YCaLiN2 [P3m1, trigonal]; r2SCAN+rVV10; volume of the conventional unit cell 70.20 Å³; number of atoms in the cell 5
Cs2AuCuO2 [C2/m]; PBEsol; unit cell volume (Z = 2) 328.9 Å³
NbS2 [R-3m, rhombohedral]; r2SCAN+rVV10; cell volume V (hexagonal axes) 191.6 Å³; number of atoms in the cell 9
Zr2CsTe3 [P-6m2, hexagonal]; r2SCAN; cell volume V 188.7 Å³; number of atoms in the cell 6
ZnF3 [R-3c, rhombohedral]; r2SCAN; cell volume V (hexagonal axes) 285.6 Å³; number of atoms in the cell 24
TaScN2 [P63/mmc, hexagonal]; PBEsol; cell volume (Z = 2) 84.63 Å³
Co3ScB2 [P6/mmm, hexagonal]; r2SCAN; volume of the conventional unit cell 60.12 Å³; number of atoms in the cell 6; volume per atom 10.02 Å³
Hg4S2SeTe [P3m1]; Stillinger-Weber (force field); volume of the conventional unit cell 221.8 Å³; number of formula units Z 1
CaAu2O4 [I41/a]; r2SCAN; volume of the conventional unit cell 363.9 Å³; number of atoms in the cell 28
TaCo2N3 [C2/m, monoclinic]; r2SCAN; cell volume 215.1 Å³; number of atoms in the cell 24
Hg3Mg2S4Se [I-4m2, tetragonal]; PET-OMAD-S+D3(BJ) (machine-learned potential); volume of the conventional unit cell 482.1 Å³; number of formula units Z 2
Zn5Pd6Mn [Cmmm, orthorhombic]; r2SCAN; unit cell volume 338.2 Å³; number of atoms in the cell 24